{"compound": "rhombohedral GaInAsSb", "space_group": "R3m, #160", "method": "DFT-LDA", "volume of the unit cell (hexagonal axes) [Å³]": 332.4, "number of formula units Z": 3}
{"compound": "monoclinic silver lead ruthenium bromide Ag2PbRuBr8", "space_group": "P2/m, #10", "method": "r2SCAN+rVV10", "volume of the unit cell (12 atoms) [Å³]": 337.0}
{"compound": "NaCl-type MoH", "method": "r2SCAN meta-GGA", "volume of the unit cell [Å³]": 69.68, "number of atoms in the cell": 8, "volume per atom [Å³]": 8.710}
{"compound": "rhombohedral mercury indium selenide Hg3In2Se6", "space_group": "R3, #146", "method": "HSEsol", "volume of the unit cell (hexagonal axes, 33 atoms) [Å³]": 943.8}
{"compound": "hexagonal niobium selenide NbSe2", "space_group": "P6_3mc, #186", "method": "rev-vdW-DF2", "unit cell volume [Å³]": 259.2, "number of atoms in the cell": 12}
{"compound": "InGaO3", "space_group": "Cm", "method": "DFT-LDA", "cell volume V [Å³]": 235.3, "number of atoms in the cell": 20}
{"compound": "AlB2-type ScB2", "method": "rev-vdW-DF2", "unit cell volume [Å³]": 29.81, "number of formula units Z": 1}
{"compound": "KSeO2H", "space_group": "P21/m", "method": "SevenNet-0 (machine-learned potential)", "volume of the unit cell (Z = 2) [Å³]": 181.4}
{"compound": "monoclinic cesium potassium silver oxide CsKAg2O4", "space_group": "C2, #5", "method": "DFT-LDA", "remark": "doubtful: it relaxed to a cell whose proportions differ from the given one's by over 8%", "unit cell volume [Å³]": 335.0, "number of formula units Z": 2}
{"compound": "AlMn", "space_group": "P4/mmm", "method": "MS2", "remark": "not the ground state", "unit cell volume (2 atoms) [Å³]": 25.36}
{"compound": "9R-BaGeO3", "method": "r2SCAN meta-GGA", "unit cell volume (hexagonal axes) [Å³]": 587.7, "number of formula units Z": 9}
{"compound": "Y3GeF5", "space_group": "P-62m", "method": "PET-MAD-S 1.6 (machine-learned potential)", "cell volume V (9 atoms) [Å³]": 158.7}
{"compound": "triclinic V2OF5", "space_group": "P1, #1", "method": "r2SCAN+U", "conventional cell volume (Z = 4) [Å³]": 402.2}
{"compound": "rhombohedral magnesium tin oxide MgSnO3", "space_group": "R32, #155", "method": "GGA-PBEsol", "unit-cell volume (hexagonal axes, 30 atoms) [Å³]": 339.4}
{"compound": "tetragonal intermetallic In3Au4Zn", "space_group": "P4/mmm, #123", "method": "GAM", "conventional cell volume (Z = 1) [Å³]": 164.6}
{"compound": "K3BAs2", "space_group": "C2/c", "method": "GGA-PBEsol", "volume of the unit cell [Å³]": 724.1, "number of atoms in the cell": 24}
{"compound": "Hf4GeSi", "space_group": "P4/mcc", "method": "r2SCAN meta-GGA", "cell volume V [Å³]": 226.4, "number of formula units Z": 2}
{"compound": "cubic indium gallium phosphide In3GaP4", "space_group": "P-43m, #215", "method": "PET-OMat-S (machine-learned potential)", "unit cell volume (8 atoms) [Å³]": 199.7}
{"compound": "tetragonal magnesium palladium hydride Mg2PdH4", "space_group": "I4/mmm, #139", "method": "PET-MAD-S 1.6 (machine-learned potential)", "volume of the conventional unit cell (14 atoms) [Å³]": 126.6}
{"compound": "Sr3Ir", "space_group": "Cmcm", "method": "optB86b-vdW", "cell volume V (Z = 4) [Å³]": 557.6}
{"compound": "GdAg3B", "space_group": "Pm-3m", "method": "MACE-MPA-0 (machine-learned potential)", "unit cell volume [Å³]": 94.73, "number of atoms in the cell": 5}
{"compound": "tetragonal intermetallic YMn2Sn2", "space_group": "I4/mmm, #139", "method": "r2SCAN meta-GGA", "remark": "not the ground state; doubtful", "volume of the conventional unit cell [Å³]": 225.5, "number of formula units Z": 2}
{"compound": "BaSrZrTiO6", "space_group": "F-43m", "method": "SevenNet-0+D3(BJ) (machine-learned potential)", "unit cell volume (40 atoms) [Å³]": 543.4, "volume per atom [Å³]": 13.59}
{"compound": "Ca3Mg6SbP2As3", "space_group": "P31m", "method": "r2SCANh", "cell volume (Z = 1) [Å³]": 352.0, "volume per atom [Å³]": 23.47}